Simulation summary

According to GAM, tetragonal Sn2Ru (space group I4/mcm) has an E_form of -0.22 eV/atom. According to r2SCAN, tetragonal Cu2ThSi2 (space group I4/mmm) has an E_form of -0.60 eV/atom.